Calculated properties

Ag4 Au2 Nb1 S4 Se4 Ta1 (Pmm2, no. 25); DFT (PBEsol); volume of the conventional unit cell 428.0 Å³; number of formula units Z 1; volume per atom 26.75 Å³
MgO2 (Cmcm); PBEsol+D3; cell volume V 122.5 Å³; number of atoms in the cell 12
Cu3Au-type AuAg3; DFT (PBEsol); cell volume (4 atoms) 66.75 Å³; volume per atom 16.69 Å³
B3 Fe2 (Cmcm, no. 63); HSE06 hybrid DFT (remark: doubtful); unit cell volume (Z = 4) 168.6 Å³
C1 Sn7 (P-43m, no. 215); TM; volume of the unit cell (Z = 1) 232.8 Å³; volume per atom 29.10 Å³
Cd1 Hg1 Mg1 S3 (Imm2, no. 44); DFT (PBEsol); volume of the unit cell 289.8 Å³; number of atoms in the cell 12; volume per atom 24.15 Å³
SrCrO2 (P4/mmm); r2SCAN+U+rVV10; unit-cell volume 53.88 Å³; number of formula units Z 1
H3 O3 Tb1 (P2/m, no. 10); r2SCAN meta-GGA; cell volume 189.1 Å³; number of formula units Z 2
LTO La2CuO4; r2SCAN+U+rVV10; unit-cell volume (Z = 4) 378.3 Å³; volume per atom 13.51 Å³
Cd2 Hg1 Mg1 S4 (Cm, no. 8); HSE06 hybrid DFT; unit cell volume 398.9 Å³; number of formula units Z 2
hexagonal InGaO3; r2SCAN+rVV10; unit cell volume (Z = 2) 114.2 Å³; volume per atom 11.42 Å³
Li1 Mo1 Ta2 (Fm-3m, no. 225); DFT (PBE); volume of the conventional unit cell 262.7 Å³; number of formula units Z 4; volume per atom 16.42 Å³